Calculated properties

crystal	space group	functional	result
tetragonal Ru4NdKP4	P4/mmm, tetragonal	r2SCAN meta-GGA	unit-cell volume (10 atoms) 186.0 Å³; volume per atom 18.60 Å³
scheelite-type HfSiO4	I41/a	PET-OMAD-S (machine-learned potential)	cell volume V (24 atoms) 230.7 Å³; volume per atom 9.613 Å³
orthorhombic Sn2Sc	Cmcm, orthorhombic	DFT-LDA	unit-cell volume (12 atoms) 265.2 Å³
cubic Be4TeO3	P-43m, cubic	DFT (PBEsol)	cell volume (8 atoms) 81.96 Å³; volume per atom 10.25 Å³
orthorhombic MgTiO5PF	P2_12_12_1, orthorhombic	r2SCAN meta-GGA	volume of the conventional unit cell 384.1 Å³; number of formula units Z 4
cubic Cu4CoZr	F-43m, cubic	EAM (force field)	unit cell volume 306.2 Å³; number of atoms in the cell 24
YNiGa	Pnma	r2SCAN meta-GGA	conventional cell volume 213.8 Å³; number of formula units Z 4; volume per atom 17.82 Å³
trigonal Al2BP3	P3m1, trigonal	vdW-DF-cx	volume of the conventional unit cell (Z = 1) 105.7 Å³
orthorhombic SnNi2CaO6	Amm2, orthorhombic	PBE+U	unit cell volume 221.4 Å³; number of formula units Z 2; volume per atom 11.07 Å³
monoclinic HfIn2Br2I4	C2/m, monoclinic	r2SCAN meta-GGA	cell volume 695.0 Å³; number of formula units Z 2; volume per atom 38.61 Å³
orthorhombic CdPt3O6	Cmmm, orthorhombic	r2SCAN meta-GGA	unit-cell volume (Z = 2) 236.7 Å³
rhombohedral RuBiO3	R3c, rhombohedral	DFT (PBEsol)	cell volume (hexagonal axes, 30 atoms) 353.6 Å³
tetragonal Bi2HgO6	P4_2/mnm, tetragonal	MACE-MPA-0 (machine-learned potential)	unit cell volume (Z = 2) 269.7 Å³; volume per atom 14.99 Å³
rhombohedral SnNi2La	R-3m, rhombohedral	r2SCAN+SOC	unit-cell volume (hexagonal axes, 12 atoms) 242.2 Å³
PdGeS4	P2/m	DFT-LDA	volume of the unit cell (6 atoms) 111.6 Å³
orthorhombic Ga3Mg5Sr2	Amm2, orthorhombic	HSE06 hybrid DFT	volume of the conventional unit cell (20 atoms) 515.9 Å³
orthorhombic SiSe2	Ibam	r2SCANh	cell volume 367.3 Å³; number of formula units Z 4
FeIr2Pt	P2/m	r2SCAN meta-GGA	cell volume 56.36 Å³; number of atoms in the cell 4; volume per atom 14.09 Å³
HfZrTi2N4	R3m	MACE-MPA-0 (machine-learned potential)	unit cell volume (hexagonal axes, 24 atoms) 258.9 Å³; volume per atom 10.79 Å³
cubic Mo2Hf	Fd-3m, cubic	PET-OMATPES (a learned potential that was trained on r2SCAN), at its own relaxed structure and not DFT's	volume of the unit cell 430.6 Å³; number of atoms in the cell 24
orthorhombic Nb2CaLi2O7	Cmcm, orthorhombic	MACE-MPA-0+D3(BJ) (machine-learned potential)	volume of the conventional unit cell (48 atoms) 563.4 Å³
SiGe	I-4m2	PET-OMAD-S (machine-learned potential)	conventional cell volume 66.51 Å³; number of formula units Z 2
orthorhombic BiAu4In2Sb	Pmm2, orthorhombic	r2SCAN meta-GGA	volume of the unit cell 189.0 Å³; number of formula units Z 1
triclinic W10MoNb	P-1, triclinic	PET-MAD-S 1.6 (machine-learned potential)	unit cell volume (Z = 1) 193.0 Å³